Simulation summary

* orthorhombic Y₂Al₃ (space group Fdd2, orthorhombic): r2SCAN distance to the convex hull 44 meV atom⁻¹, cohesive energy of the solid 4.30 eV atom⁻¹, total DOS at the Fermi energy 0.72 per eV per atom, γ_band 8.50 mJ/(mol K²), density 3.81 g/cm3
* rhombohedral YNi₉Zn₂ (space group R-3m, rhombohedral): r2SCAN distance to the convex hull 85 meV atom⁻¹, cohesive energy of the solid 4.22 eV atom⁻¹, total DOS at the Fermi energy 0.72 per eV per atom, γ_band 20.3 mJ/(mol K²), density 8.26 g/cm3
* rhombohedral CaCu₂Si (space group R-3m, rhombohedral): r2SCAN distance to the convex hull 14 meV atom⁻¹, cohesive energy of the solid 3.96 eV atom⁻¹, total DOS at the Fermi energy 0.32 per eV per atom, γ_band 3.04 mJ/(mol K²), density 4.54 g/cm3
* Ag7TeSe3 (space group Cm): r2SCAN distance to the convex hull 59 meV atom⁻¹, cohesive energy of the solid 2.78 eV atom⁻¹, total DOS at the Fermi energy 0.52 per eV per atom, γ_band 13.3 mJ/(mol K²), density 7.23 g/cm3, formation energy E_f calculated with spin–orbit coupling (SOC) -0.060 eV atom⁻¹